formula; symmetry; method; result
tetragonal Sn2SrS3; I4/mmm; MS2; unit cell volume (Z = 2) 305.7 Å³
orthorhombic GaAg3Sr4; Pmm2; DFT (LDA); cell volume V (8 atoms) 229.6 Å³
BN; F-43m; DFT-r2SCAN; unit cell volume (8 atoms) 47.12 Å³
CuTaS2; P63/mmc; DFT-r2SCAN; conventional cell volume (Z = 2) 141.8 Å³
orthorhombic Ir5Si3; Pbam; DFT-r2SCAN; "unit-cell volume 219.4 Å³; number of formula units Z 2"
tetragonal Bi2O3 (bismuth oxide); P-42_1c; r2SCAN+rVV10; "unit cell volume 334.4 Å³; number of formula units Z 4; volume per atom 16.72 Å³"
monoclinic Nb2Zr4C3N3; Pm; PET-OMat-S (machine-learned potential); conventional cell volume (Z = 1) 145.0 Å³
tetragonal Rh3Pt5; I4/mmm; PET-OMAD-S (machine-learned potential); conventional cell volume (16 atoms) 230.4 Å³